Simulation summary

r2SCAN+rVV10 predicts that C4H7ONICl (#2) has a m*_DOS (electrons) of 12 mₑ, an effective density of states for electrons at room temperature of 1.1e+21 cm^-3, a gap to the next-higher conduction band of 0.10 eV, a hole effective mass mp* of 2.7 mₑ, a valence-band density-of-states effective mass of 4.4 mₑ and a Nv at room temperature of 2.3e+20 cm^-3.
r2SCAN+rVV10 with HSE06 band edges predicts that the tetragonal PaAs2(101)/monoclinic Lu2SiO5(11-1) contact (remark: this method failed a lab check: a barrier's change between two metals on one substrate) has an n-type Schottky barrier of 2.83 eV and a p-type Schottky barrier of 3.69 eV.
r2SCAN+rVV10 gives Ca2Bi2Se5 (#164) (at T = 300 K) a lattice contribution to the thermal conductivity along a within one grain of size 100 nm of 2.3 W m-1 K-1, an intragranular κ_lat along the b axis (grain size 100 nm) of 2.3 W m-1 K-1 and a lattice thermal conductivity along the c axis within a single 100 nm grain of 0.44 W m-1 K-1.
r2SCAN predicts that the 193Ir nuclear gamma resonance (NGR) spectrum of YScIrO6 (#163) has an Ir isomer shift relative to Ir metal of 0.84 mm/s.
r2SCAN gives SrCo2SbN (#63) a d ln μ/d ln V of the magnetic moment μ of 2.42 and an inverse volume compressibility of 62.1 GPa.
r2SCAN+rVV10 with HSE06 band edges predicts that a Sr-site vacancy in Sr2ZnP2 (#36) (Wyck. 4a, frac. coords. 0 0.03 0, most defect-favoring growth limit) has a formation energy with the Fermi level at midgap of 1.78 eV.
HSE06+SOC gives electrons in Ag2HgGeO4 (Fmm2) a maximum power factor divided by relaxation time at room temperature of 2.1 ×10¹⁰ W/(m K² s), a maximum power factor divided by relaxation time at 600 K of 6.0 ×10¹⁰ W/(m K² s) and a maximum power factor divided by relaxation time at 900 K of 11 ×10¹⁰ W/(m K² s).
HSE06 gives BeZnGe2N4 (#121) a calculated energy gap of 3.71 eV.
r2SCAN predicts that RbSeO2F (#11) has a volumetric mass density of 3.558 g/cc, a nearest-neighbor distance averaged over all atoms of 1.955 angstrom, a lattice constant a of 4.647 angstrom, a b lattice parameter of 6.211 angstrom, a lattice constant c of 7.275 angstrom and a lattice parameter β (conventional cell) of 106.8 deg.
r2SCAN predicts that Ni5Rh4 (#139) has a shortest Ni–Rh distance of 2.52 angstrom and a shortest Ni–Ni distance of 2.55 angstrom.
LDA gives 1T-VTe2 (P-3m1) a net magnetic moment μ of 0.16 μB per atom.
r2SCAN predicts that Ni8Ga2Sb (#12) has a Ni 3d partial density of states at the Fermi level per eV per Ni atom of 0.90, a Ga 4s partial density of states at the Fermi level per eV per Ga atom of 0.065, a Ga 4p partial density of states at the Fermi level per eV per Ga atom of 0.28, a Sb 5s partial density of states at the Fermi level per eV per Sb atom of 0.086 and a Sb 5p partial density of states at the Fermi level per eV per Sb atom of 0.29.
PBEsol predicts that KBaTa2O6 (#225) has a bulk modulus B of 201 GPa.
r2SCAN+rVV10 predicts that Cs2PaBr2Cl4 (#12) has a calculated energy gap of 1.23 eV.
rev-vdW-DF2 gives a nanosheet of Po3Bi2 (two stacked monolayers, same orientation, polonium above deeper-lying polonium) an interlayer binding energy Eb of the two sheets of 0.404 J/m2.
HSE06+SOC predicts that hole transport in Ag2ScInO4 (#164) has a maximum power factor divided by relaxation time at room temperature of 37 ×10¹⁰ W/(m K² s), a maximum power factor divided by relaxation time at 600 K of 65 ×10¹⁰ W/(m K² s) and a maximum power factor divided by relaxation time at 900 K of 85 ×10¹⁰ W/(m K² s).